Calculations on SnMo2TaS8 in P-6m2 with PBE+D3(BJ) yield a volume of the unit cell (12 atoms) of 224.7 Å³ and a volume per atom of 18.72 Å³.

With PET-OMat-S+D3(BJ) (machine-learned potential), we obtain for Pt2Hf2S3Se5 in Cm a cell volume of 513.1 Å³, a number of formula units Z of 2 and a volume per atom of 21.38 Å³.

With r²SCAN, we obtain for ZnCdLi2F6 in R-3 a unit cell volume (hexagonal axes, 30 atoms) of 347.4 Å³.

With r2SCAN+U, we obtain for VGdO3 in P-1 a unit-cell volume of 125.5 Å³, a number of atoms in the cell of 10 and a volume per atom of 12.55 Å³.

Calculations on Sc8P3Te4Se in R-3m with r²SCAN yield a volume of the conventional unit cell (hexagonal axes, Z = 3) of 1064 Å³.

With r²SCAN, we obtain for K5H4Cl in R-3m a conventional cell volume (hexagonal axes, Z = 3) of 735.9 Å³.

Calculations on Sc2MgO4 in I4/mmm with MACE-MPA-0 (machine-learned potential) yield a volume of the conventional unit cell (Z = 2) of 154.8 Å³.

Calculations on PtSiS in P213 with r²SCAN yield a unit-cell volume of 196.0 Å³ and a number of atoms in the cell of 12.

Calculations on Ga2CoTi6 in P-62m with PBEsol yield a cell volume (Z = 1) of 138.7 Å³.

Calculations on beta-K3AlF6 in I4/m with MACE-MPA-0 (a learned potential that was trained on PBE), at its own relaxed structure and not DFT's yield a cell volume of 1602 Å³, a number of formula units Z of 10 and a volume per atom of 16.02 Å³.

Calculations on Ga2In2GeO8 in C2/m with MACE-MPA-0 (machine-learned potential) yield a unit-cell volume of 337.0 Å³, a number of formula units Z of 2 and a volume per atom of 12.96 Å³.

With r²SCAN, we obtain for Ag2NiLa5 in Pbam a cell volume V (Z = 2) of 485.1 Å³.